First-principles data

Q: What does DFT-r2SCAN give for monoclinic Cu2Au2Ge in C2/m?
A: The perceptual lightness L* is 83, the a* (CIELAB colour) is 0.00, the CIELAB b* is 5 and the colour coordinate C* (CIELAB) is 5.

Task: estimate the PET-OMat-S (machine-learned potential) result for Hf3TaSiGe in Aem2.
Answer: compression modulus 148 GPa

Task: estimate the DFT-r2SCAN result for Sr3Ag2Ga4 in C2/m.
Answer: Im ε_inter at ħω = 0.5 eV 50, Im ε_inter at ħω = 0.75 eV 46, Im ε_inter at ħω = 1 eV 28, Im ε_inter at ħω = 1.25 eV 26, Im ε_inter at ħω = 1.5 eV 23 and Im ε_inter at ħω = 2 eV 12

Q: What does PBE+D3 give for Heusler Ru2MnSi in Fm-3m?
A: The spin contribution to the Mn magnetic moment is 2.88 Bohr magnetons.

Q: What does DFT-r2SCAN give for the (11-1) surface plane of monoclinic Fe6Ga5 in C2/m (terminated by half a plane of Fe, with Ga beneath)?
A: The vertical relaxation of surface iron (negative towards the centre of the slab) is -0.06 Å.

Q: What does DFT-HSE06 give for rhombohedral HfZrCN in R3m?
A: The electronic DOS in a window of about ±0.2 eV centered on the Fermi energy is 0.198 states/eV per atom and the Fermi-surface average of vF is 9.920 10⁵ m/s.

Task: estimate the DFT-r2SCAN result for orthorhombic Ba4CaMg3 in Pmmm.
Answer: rigidity modulus 8.4 GPa, Young's modulus of elasticity 21.1 GPa, Poisson's ratio 0.26, mass density 3.07 g/cc, bulk modulus under hydrostatic loading 14.7 GPa and universal elastic anisotropy index 3.8

Q: What does r²SCAN+rVV10 give for monoclinic PbZnInBr5 in C2/c?
A: The EFG Vzz (In) is 6.33 ×10²¹ V/m², the EFG asymmetry parameter η at the In site is 0.51, the magnitude of CQ(In) is 118 MHz and the highest In NQR frequency is 19.3 MHz.

Task: estimate the DFT-r2SCAN result for an YRh2/Ga2AsP (001) Schottky contact.
Answer: interfacial energy -0.03 J m⁻²

Q: What does DFT-r2SCAN give for tetragonal VCr2Rh5 in I4/mmm?
A: The local magnetic moment on V is -1.37 Bohr magnetons and the local magnetic moment on Cr is 2.71 Bohr magnetons.

Task: estimate the DFT-r2SCAN result for monoclinic NiCu2Sn4 in C2/m.
Answer: dNN(Ni–Sn) 2.54 Å and nearest-neighbour spacing d(Cu–Cu) 2.63 Å

Task: estimate the r²SCAN+SOC result for holes in TiSnO4 in Cmmm.
Answer: peak τ-scaled power factor σS²/τ at 300 K 5.3 ×10¹⁰ W/(m K² s), peak τ-scaled power factor σS²/τ at 600 K 15 ×10¹⁰ W/(m K² s) and peak τ-scaled power factor σS²/τ at 900 K 27 ×10¹⁰ W/(m K² s)